Computed values

compound	symmetry	functional	n-type doping limit below the conduction band minimum [eV]	p-type Fermi level limit above Ev [eV]
WZ GaAs	-	the study of doping limits (r²SCAN, against HSE06's band edges)	-0.25	-0.99
SnMgCu2Te4	#121	the study of doping limits (r²SCAN, against HSE06's band edges)	0.405	0.05